DFT results

Calculations on Ni2SeTe (P-4m2, no. 115) with DFT (PBEsol) yield a volume of the conventional unit cell of 79.70 Å³ and a number of formula units Z of 1. With r2SCAN+rVV10, we obtain for AlI4 (P-1, no. 2) a volume of the conventional unit cell of 430.2 Å³ and a number of atoms in the cell of 10. With DFT (PBEsol), we obtain for Zr6CO2 (P-31m, no. 162) a volume of the conventional unit cell of 142.2 Å³ and a number of atoms in the cell of 9. With MACE-MPA-0 (machine-learned potential), we obtain for RhIn2 (Cmc21) a volume of the conventional unit cell (Z = 4) of 274.9 Å³ and a volume per atom of 22.91 Å³. With r2SCAN+rVV10, we obtain for In4AgZr5 (P4/mmm, no. 123) a volume of the conventional unit cell of 212.2 Å³, a number of formula units Z of 1 and a volume per atom of 21.22 Å³. With HSE06 hybrid DFT, we obtain for Ag2CuAl9 (P-3m1) a volume of the conventional unit cell (12 atoms) of 195.4 Å³ and a volume per atom of 16.29 Å³. With DFT-LDA, we obtain for InAl3P3Bi (P3m1) a volume of the conventional unit cell of 188.4 Å³ and a number of formula units Z of 1. Calculations on In2PtGeS5 (C2/m, no. 12) with r2SCAN+rVV10 yield a volume of the conventional unit cell (Z = 4) of 792.7 Å³.